Mn2KF7 (space group P-1) was studied in DFT (PBE), where its cell volume V equals 317.2 Å³ and its number of atoms in the cell equals 20. fcc La (space group Fm-3m) was studied in CHGNet 0.3.0 (machine-learned potential), where its volume of the conventional unit cell (4 atoms) equals 150.9 Å³ and its volume per atom equals 37.73 Å³. Within r²SCAN+rVV10, TiCu2K2Te4 (space group C222) is found to have a unit cell volume (18 atoms) of 516.8 Å³ and a volume per atom of 28.71 Å³. Within DFT (PBEsol), HfGeO4 (space group P-421m) is found to have a volume of the unit cell of 130.5 Å³, a number of formula units Z of 2 and a volume per atom of 10.88 Å³. Within DFT (r2SCAN), ScMgNO (space group P4/mmm) is found to have a volume of the unit cell (4 atoms) of 42.27 Å³ and a volume per atom of 10.57 Å³. Ga3BiO6 (space group C2/m) was studied in r²SCAN+rVV10, where its unit-cell volume (Z = 12) equals 1535 Å³. Within DFT (PBEsol), Ni2PdPt (space group R-3m) is found to have a unit cell volume (hexagonal axes) of 154.5 Å³, a number of atoms in the cell of 12 and a volume per atom of 12.87 Å³. CuScS2 (space group P3m1) was studied in DFT (r2SCAN), where its unit cell volume (Z = 1) equals 72.44 Å³. Within DFT (r2SCAN), Be4TeO3 (space group P-43m) is found to have a unit cell volume of 83.49 Å³, a number of atoms in the cell of 8 and a volume per atom of 10.44 Å³. C13H10N4O5 (space group C2) was studied in MACE-MPA-0+D3(BJ) (machine-learned potential), where its cell volume V (64 atoms) equals 652.6 Å³ and its volume per atom equals 10.20 Å³. Within SevenNet-l3i5 (machine-learned potential), GaGeIO6 (space group P312) is found to have a unit-cell volume of 112.3 Å³ and a number of atoms in the cell of 9. Within r²SCAN+rVV10, ordered Ba0.25Ca0.75Se (space group R-3m) is found to have a cell volume (hexagonal axes, 24 atoms) of 675.8 Å³ and a volume per atom of 28.16 Å³. VAg3O4 (space group C2/c) was studied in B3LYP, where its cell volume (32 atoms) equals 522.9 Å³ and its volume per atom equals 16.34 Å³. Within DFT (PBE), otavite (CdCO3) (space group R-3c) is found to have a cell volume V (hexagonal axes, 30 atoms) of 359.4 Å³. LiN3 (space group R-3m) was studied in WC, where its cell volume V (hexagonal axes) equals 132.1 Å³, its number of formula units Z equals 3 and its volume per atom equals 11.01 Å³. Within DFT (r2SCAN), CoPbLiH6 (space group P3m1) is found to have a unit-cell volume (Z = 1) of 87.47 Å³.